At the r²SCAN level, InSb₂ScTe₆ (Imm2) shows a lowest optical phonon at the zone centre (negative if imaginary) of -28.77 cm⁻¹.
At the PET-OMAD, Reuss's bound at 300 K, on a structure that the potential relaxed and DFT didn't level, alpha-CaF₂ shows a bulk modulus of 79 GPa. Experimentally, it has a bulk modulus of 84.5 GPa (adiabatic).
At the r2SCAN+rVV10 shifted to the HSE06 gap level, Ba3InAs3 (Cmce) shows a refractive index at long wavelengths of 2.96, an electronic permittivity of 8.75, a refractive index at 589 nm of 3.56, a birefringence at long wavelengths of 0.100, a birefringence at 589 nm of 0.119 and an onset of direct absorption at 1 per μm of 1.29 eV.
According to r2SCAN+rVV10 with HSE06 band edges, F-43m BN(110) on P-43m Cu3NbS4(110) has a valence offset (film less substrate) of -1.64 eV and a conduction offset (film less substrate) of 1.58 eV.
According to r²SCAN, ScPdZn2 (Fm-3m) has a states at the Fermi level per eV per atom of its element (Sc 3d) of 0.88, a states at the Fermi level per eV per atom of its element (Pd 4d) of 0.15 and a states at the Fermi level per eV per atom of its element (Zn 3d) of 0.008.
According to r²SCAN, MgNSc₃ (C2/m) has a bulk modulus of 74 GPa.
According to r²SCAN, AuGeSc (P6₃mc) has a bulk modulus of 112 GPa.
At the HSE level, CaB₃O₃(OH)₅·H₂O (P-1) shows a calculated band gap of 7.58 eV.
According to r²SCAN, CaCuGe (P-6m2) (lattice parameters set to SrCuGe values) has a phonon-limited resistivity at 300 K of 21.3 μΩ cm.
At the r²SCAN level, the (131) surface of MgN₆Ti₅ (C2/m) shows a work function of 2.73 eV.
According to r²SCAN, CuIn₃La₃Pd₂ (P-62m) has a superconducting temperature at other mu star (0.10) of 0.71 K and a superconducting temperature at other mu star (0.16) of 0.14 K.
According to r²SCAN, GeCu2O4 (C2/c) (-1.2% uniaxial strain along [100]) has a volume of 10.8 Å³/atom.